First-principles data

Crystal  Space group  Theory  Result
NiRu3Ga4  Pmmm, No. 47  r²SCAN  energy above the convex hull 3 meV/atom; atomization energy per atom 4.75 eV atom⁻¹; density of states at the Fermi level 0.34 per eV per atom; unrenormalized Sommerfeld coefficient γ_0 6.48 mJ/(mol K²); calculated density 10.12 g/cm3
PaTc2Al  P4/mmm, No. 123  r²SCAN  energy above the convex hull 11 meV/atom; atomization energy per atom 6.04 eV atom⁻¹; density of states at the Fermi level 0.82 per eV per atom; unrenormalized Sommerfeld coefficient γ_0 7.76 mJ/(mol K²); calculated density 11.12 g/cm3; formation energy E_f calculated with spin–orbit coupling (SOC) -0.452 eV atom⁻¹
Ca3Zn2Ge3  Cmcm, No. 63  r²SCAN  energy above the convex hull 49 meV/atom; atomization energy per atom 3.21 eV atom⁻¹; density of states at the Fermi level 0.08 per eV per atom; unrenormalized Sommerfeld coefficient γ_0 1.52 mJ/(mol K²); calculated density 4.53 g/cm3
La2CoSi2  C2/m  r²SCAN  energy above the convex hull 86 meV/atom; atomization energy per atom 5.01 eV atom⁻¹; density of states at the Fermi level 0.35 per eV per atom; unrenormalized Sommerfeld coefficient γ_0 4.15 mJ/(mol K²); calculated density 5.74 g/cm3